First-principles data

r²SCAN run on kesterite Cu2ZnGeS4 (space group No. 82) finished: formation energy per atom = -0.58 eV per atom
r²SCAN run on monoclinic Na2 O6 Sr3 Zr1 (space group No. 12) finished: formation energy per atom = -2.82 eV per atom
HSE06 run on cubic As4 Si3 (space group No. 215) finished: formation energy per atom = -0.04 eV per atom
PBEsol run on rhombohedral Pd4 Sn1 Y2 (space group No. 166) finished: formation energy per atom = -0.82 eV per atom